formula & symmetry & system & functional & remark & Seebeck coefficient at 900 K and a carrier concentration of 1e+18 cm⁻³ [μV K⁻¹] & Seebeck coefficient at 900 K and a carrier concentration of 1e+19 cm⁻³ [μV K⁻¹] & Seebeck coefficient at 900 K and a carrier concentration of 1e+20 cm⁻³ [μV K⁻¹] & Seebeck coefficient at 900 K and a carrier concentration of 1e+21 cm⁻³ [μV K⁻¹] \\
\hline
m-GaTe & - & hole carriers & HSE06 + SOC & - & 606 & 408 & 215 & 68 \\
AgBi4F13 & I-4 & hole carriers & r2SCAN + SOC & The holes are so heavy that they may hop rather than move in bands, which the calculation assumes & 821 & 622 & 423 & 220 \\